Computed values

tetragonal Cd<sub>4</sub>MnTeSe<sub>4</sub> [I-4, tetragonal] was studied in r2SCAN+rVV10 (remark: the magnetic order is undecided), where its net moment per formula unit equals 5.0 μB.

Within HISS, trigonal V<sub>3</sub>S<sub>5</sub>Se [P3m1, trigonal] (remark: another spin order may be lower) is found to have a magnetic moment of 3.00 μB/formula unit.

rhombohedral Co<sub>4</sub>Sb<sub>2</sub>O<sub>7</sub> [R3m, rhombohedral] was studied in r2SCAN+U, where its total magnetic moment per formula unit equals 0.00 μB.

Within r²SCAN, tetragonal Zr<sub>2</sub>Mn<sub>5</sub>Sn<sub>3</sub> [P4mm, tetragonal] is found to have a magnetic moment per formula unit of 11.28 μB.

Within GGA-PBEsol, orthorhombic titanium monohydride (TiH) [Pnma, orthorhombic] is found to have a magnetic moment per formula unit of 0.00 μB.

Within r²SCAN, orthorhombic MoFeGe [Pnma, orthorhombic] is found to have a magnetic moment of 0.00 μB/formula unit.

trigonal ZrCrGaC [P3m1, trigonal] was studied in r2SCAN+rVV10 (remark: another spin order may be lower), where its magnetic moment equals 1.78 μB/formula unit.

Within r²SCAN, orthorhombic cesium strontium iodide (CsSrI<sub>3</sub>) [Cmcm, orthorhombic] is found to have a net magnetisation per formula unit of 0.00 Bohr magnetons.

Nb4MoC5 [R-3m] was studied in r²SCAN, where its magnetic moment per formula unit equals 0.00 μB.

monoclinic lanthanum dititanate was studied in r2SCAN+U, where its magnetic moment equals 0.00 μB/formula unit.

Within HSE12, trigonal TiPt<sub>3</sub>Se<sub>6</sub>Te<sub>2</sub> [P3m1, trigonal] (remark: doubtful: the k-mesh, or the interpolation on it, may be too coarse) is found to have a total spin moment of 0.08 μB per formula unit.

Within r²SCAN, orthorhombic Mn<sub>12</sub>W<sub>2</sub>CrFe [Imm2, orthorhombic] (remark: doubtful; another spin order may be lower) is found to have a total magnetic moment per formula unit of 7.39 μB.

orthorhombic Li<sub>2</sub>Ni<sub>3</sub>C<sub>2</sub> [Pbam, orthorhombic] was studied in GGA-PBE, where its net magnetic moment equals 0.00 μB per formula unit.

Within r²SCAN, tetragonal GeSi<sub>9</sub> [P-4, tetragonal] is found to have a total spin moment per formula unit of 0.00 μB.

tetragonal Sr<sub>2</sub>Pd<sub>3</sub>O<sub>4</sub>Cl<sub>2</sub> [I4/mmm, tetragonal] was studied in r²SCAN, where its magnetic moment equals 0.31 μB per formula unit.

orthorhombic indium monosulfide was studied in rev-vdW-DF2, where its total magnetic moment equals 0.00 μB/formula unit.

Within r²SCAN, tetragonal Zr<sub>3</sub>TaPd<sub>12</sub> [P4/mmm, tetragonal] is found to have a net magnetisation per formula unit of 0.67 Bohr magnetons.

Within r2SCAN+U, rhombohedral AlVO<sub>3</sub> [R-3, rhombohedral] (remark: the magnetic order is undecided) is found to have a total magnetic moment of 0.00 μB per formula unit.

hexagonal Ni<sub>2</sub>HfSb [P6<sub>3</sub>/mmc, hexagonal] was studied in r²SCAN, where its magnetic moment equals 0.00 μB per formula unit.

hexagonal CsMo<sub>3</sub>S<sub>3</sub> [P6<sub>3</sub>/m, hexagonal] was studied in optB86b-vdW, where its net magnetic moment equals 0.00 μB per formula unit.

Tl2FeSnTe4 [I-42m] was studied in GGA-PBEsol, where its total magnetic moment equals 0.00 μB per formula unit.

Within BEEF-vdW, orthorhombic Pd<sub>3</sub>Co<sub>5</sub> [Pmm2, orthorhombic] (remark: another spin order may be lower) is found to have a magnetic moment of 9.97 μB/formula unit.

Within r2SCAN+rVV10, rhombohedral TlInO<sub>2</sub> [R-3m, rhombohedral] is found to have a net magnetic moment of 0.00 μB per formula unit.

Within optB88-vdW, PbCaRu2O6 [I-42m] (remark: another spin order may be lower) is found to have a net moment per formula unit of 3.06 μB.

trigonal NaNiW<sub>2</sub>O<sub>8</sub> [P-3m1, trigonal] was studied in r²SCAN (remark: another spin order may be lower), where its total spin moment equals 3.0 μB/formula unit.

Within r2SCAN+U, orthorhombic bismuth cobaltite (BiCoO<sub>3</sub>) [Pnma, orthorhombic] is found to have a total spin moment of 0.00 μB per formula unit.

Within r²SCAN, SrGe2 [R-3m] is found to have a total magnetic moment per formula unit of 0.00 μB.

Within r²SCAN, tetragonal WCr<sub>3</sub>Ir<sub>4</sub> [I4/mmm, tetragonal] is found to have a net moment per formula unit of 0.00 μB.

Within r2SCAN+U, monoclinic Nb<sub>6</sub>V<sub>3</sub>O<sub>11</sub> [C2, monoclinic] is found to have a total magnetic moment of 0.00 μB/formula unit.

PbY4Si3O13 [P63] was studied in r²SCAN, where its total spin moment equals 0.00 μB/formula unit.

orthorhombic SrCa<sub>2</sub>V<sub>2</sub>O<sub>7</sub> [Cmcm, orthorhombic] was studied in PBE+U, where its net moment equals 0.00 μB/formula unit.

tetragonal K<sub>2</sub>FeGeTe<sub>4</sub> [I-42m, tetragonal] was studied in HSE (remark: doubtful: the cell isn't fully relaxed), where its total magnetic moment equals 4.0 μB/formula unit.